Calculations on W2Ni3Si (No. 38) with r2SCAN yield a total spin magnetic moment with spin-orbit coupling of 0.41 μB per formula unit.